{"formula": "TiMoRu2", "sg": "P4/mmm", "xc": "MS2", "volume of the conventional unit cell [Å³]": 57.49, "number of atoms in the cell": 4}
{"formula": "AgCuSb2", "sg": "P-3m1", "xc": "DFT (PBE)", "volume of the conventional unit cell [Å³]": 90.29, "number of formula units Z": 1}